Computed values

Within DFT-HSE06, mobile holes (h⁺) in perovskite ScNdO₃ is found to have a Seebeck coefficient at 900 K and a carrier concentration of 1e+18 cm⁻³ of 843 uV/K, a Seebeck coefficient at 900 K and a carrier concentration of 1e+19 cm⁻³ of 645 uV/K, a Seebeck coefficient at 900 K and a carrier concentration of 1e+20 cm⁻³ of 447 uV/K and a Seebeck coefficient at 900 K and a carrier concentration of 1e+21 cm⁻³ of 252 uV/K.
cubic PbS(110) with a β-Ta₂N(112̄1̄) overlayer was studied in r²SCAN+rVV10 (remark: this method failed a lab check: work of separation), where its ideal work of separation equals 2.14 J m-2.